Calculated properties

When Br3 Fr1 K2 (P-3m1) is calculated with r2SCAN+rVV10, the electron effective mass for density of states calculations is 0.39 m_e, the effective density of states in the conduction band at 300 K is 6.1e+18 cm^-3, the energy separation between the two lowest conduction bands is 1.35 eV, the hole effective mass mp* is 3.6 m_e, the hole DOS mass mdh is 3.6 m_e and the 300 K effective density of valence-band states NV is 1.7e+20 cm^-3.
We ran r2SCAN+rVV10 and r2SCAN on F7 P1 Sn1 (P1) and found that its frequency of the most intense IR-active phonon is 772 cm^-1, its IR intensity of the most intense mode is 719 km/mol, its ΣI_IR is 3666 km/mol and its maximum polar LO phonon wavenumber is 923 cm^-1.
We ran r2SCAN+rVV10 on SbAs (antimony arsenide) (P213) and found that its net magnetization is 0.00 Bohr magnetons per atom.
When amorphous SiAlOxNy (Si:Al = 69:31, O:N = 54:46) is calculated with r2SCAN+rVV10 (remark: a learned potential made the glass), the dens. is 2.887 g/cm^3, the Young's modulus E is 160.850 GPa, the mean cationic coordination number ⟨CN⟩ is 4.126, the mean bond length ⟨d⟩ is 1.740 Å and the formation energy relative to the pure elements is -2.081 eV per atom.
When monoclinic cupric oxide is calculated with HSEsol, the highest zone-centre mode frequency (LO/TO splitting included) is 698 cm^-1.
We ran r2SCAN+U on BaNi3FeO8 (C2/m) and found that its electron effective mass along [010] is 1.4 m_e and its effective electron mass in the a direction is 1.6 m_e.
When a film of P213 CoSi(111) on P41212 MgAs4(100) is calculated with r2SCAN+rVV10 (remark: this method failed a lab check: work of separation), the interfacial work of separation is 1.93 J/m2.
We ran r2SCAN+U on Li3 Mo1 O4 (Pmmn) and found that its b-axis hole effective mass is 5.4 m_e, its hole effective mass along a is 6.8 m_e and its hole effective mass along [001] is 37 m_e.
We ran r2SCAN on Cu1 Ge1 Rh2 (P4/mmm) and found that its calculated E_gap is 0.00 eV.
When Br6 H8 P2 V1 (I4/m) is calculated with r2SCAN+rVV10, the 300 K effective density of valence-band states NV is 1.8e+20 cm^-3, the energy offset ΔE to the next same-spin valence band is 0.25 eV and the magnitude of the VBM offset between spin channels is 0.30 eV.
When Cl on O's site in brannerite-type ZnV2O6 (C2/m) (site 4i at 0.35 0 0.89) is calculated with HSE06, the (+1/0) donor level above the valence band is 2.11 eV and the (+1/0) donor level below the conduction band is 1.88 eV.
When Sm2Mo3O12 (phase not stated) is measured, the density is 5.36 g/cm³. We ran r2SCAN on Sm2Mo3O12 (samarium molybdate) (C2/c) (remark: 4f levels left out) and found that its energy above hull (E_hull) is 0.0 meV atom⁻¹ and its crystallographic density Dx is 5.45 g/cm^3.
We ran r2SCAN+rVV10 with HSE06 band edges on P-62m NaO(0001) grown on P63/mmc MoTe2(0001) and found that its valence band offset ΔEv (positive if lower in MoTe2) is 0.146 eV and its conduction band offset ΔEc (positive if lower in MoTe2) is 2.91 eV.
We ran r2SCAN on Cr5 S8 Sn1 (Cm) and found that its largest sphere-integrated spin magnetic moment is 2.83 μ_B.
When B2 In1 N5 Sc2 (P-1) is calculated with N12 (remark: doubtful), the conduction-band effective mass is 0.92 m_e.
When Al4 Cu3 La2 Mg1 (P-4m2) is calculated with PBEsol, the mean atomic volume is 19.4 A^3/atom.
When K3 Pa1 Se6 V2 (C2/m) is calculated with r2SCAN+rVV10, the energy offset ΔE to the next same-spin valence band is 0.00 eV.
We ran r2SCAN+rVV10 on C16H18FNO2 (C2) and found that its mean atomic volume is 9.4 A^3/atom.
When F6 Pb1 Pd1 (R-3) (-2% biaxial strain in the (0001) plane) is calculated with G0W0+BSE, the first bright exciton energy EX is 4.543 eV and the RI at 589 nm (incl. excitons) is 1.856.
We ran HISS on CsSnI3 (Pnma) (on the r2SCAN+rVV10 structure) (remark: it relaxed far from the starting structure) and found that its calculated E_gap is 1.17 eV.
We ran r2SCAN on Au2 Zn7 Zr3 (R-3m) and found that its spin contribution to the total magnetic moment with SOC is 2.25 μB per formula unit.
We ran r2SCAN on In1 Pt3 (P63/mmc) and found that its mean density of states in a window of roughly ±0.2 eV centred on EF is 0.808 states/eV per atom.
We ran r2SCAN on Co1 Cu1 Sb2 (P-3m1) and found that its electric field gradient (EFG) Vzz at cobalt nuclei is 1.06 ×10²¹ V/m², its EFG asymmetry (Co) is 0.00, its magnitude of CQ(Co) is 10.8 MHz, its frequency of the uppermost Co NQR line is 2.31 MHz, its electric field gradient (EFG) Vzz at copper nuclei is -4.89 ×10²¹ V/m² and its EFG asymmetry (Cu) is 0.00.
We ran r2SCAN on Mg4 Pt5 Ta1 (P4/mmm) and found that its bulk modulus K is 152 GPa.